Calculated properties

BiTaO4 in Pnna | HSEsol | volume of the unit cell: 324.0 Å³ | number of formula units Z: 4
Bi<sub>2</sub>PS in R-3m, No. 166 | PBEsol | cell volume V (hexagonal axes, Z = 3): 290.7 Å³
Ge<sub>2</sub>PdRu<sub>3</sub>Si<sub>2</sub> in Pm, No. 6 | PBEsol | cell volume: 113.1 Å³ | number of atoms in the cell: 8 | volume per atom: 14.14 Å³
wurtzite BeTe in P63mc | PBE | unit cell volume: 90.97 Å³ | number of formula units Z: 2
Fr<sub>2</sub>I<sub>6</sub>U in Fm-3m, No. 225 | r2SCAN+U | volume of the unit cell: 1788 Å³ | number of atoms in the cell: 36
VAgAl in P4/nmm | r²SCAN | unit cell volume: 90.84 Å³ | number of atoms in the cell: 6
TaTe<sub>4</sub>Ti in P-3m1, No. 164 | PBE+D3(BJ) | unit-cell volume (6 atoms): 150.6 Å³ | volume per atom: 25.10 Å³
BaIn<sub>2</sub>Sr<sub>2</sub> in P4/mbm, No. 127 | r²SCAN | cell volume V (10 atoms): 400.6 Å³